DFT results

Q: What does r2SCAN give for Co1 Fe2 Rh1 (P4/mmm, No. 123)?
A: The principal component of the electric field gradient at the rhodium site is 1.89 ×10²¹ V/m² and the Rh quadrupolar asymmetry parameter η_Q is 0.00.

Q: What does r2SCAN+U+rVV10 give for Ge2 I6 V1 (C2/m, No. 12)?
A: The principal component of the electric field gradient at the germanium site is 0.59 ×10²¹ V/m², the Ge quadrupolar asymmetry parameter η_Q is 0.23, the abs(C_Q) for Ge is 2.81 MHz, the maximum germanium nuclear quadrupole resonance (NQR) frequency is 0.466 MHz, the principal component of the electric field gradient at the vanadium site is 0.35 ×10²¹ V/m² and the V quadrupolar asymmetry parameter η_Q is 0.58.